{"compound": "BaSnS₂", "space_group": "P2₁/c", "method": "PBE", "unit cell volume (Z = 4) [Å³]": 486.6, "volume per atom [Å³]": 30.41}
{"compound": "Rb₂SrCd₂S₄", "space_group": "C2/m", "method": "r2SCAN+rVV10", "unit-cell volume [Å³]": 507.6, "number of atoms in the cell": 18, "volume per atom [Å³]": 28.20}